{"compound": "monoclinic IrVSe4", "space_group": "Cm", "method": "r2SCAN+rVV10", "E_hull [meV/atom]": 8, "cohesive energy Ec [eV/atom]": 4.53, "DOS at the Fermi level [per eV per atom]": 0.06, "bare electronic specific heat coefficient γ [mJ/(mol K²)]": 0.90, "volumetric mass density [g/cm3]": 7.51, "formation energy E_f calculated with spin–orbit coupling (SOC) [eV/atom]": -0.633}